Simulation summary

## Al₃Ga₃S₆TeSe₂ [Cm]
PBEsol results
cell volume: 691.7 Å³
number of atoms in the cell: 30

## TiTc₂Si₆ [I4/mmm]
r2SCAN results
cell volume: 236.5 Å³
number of formula units Z: 2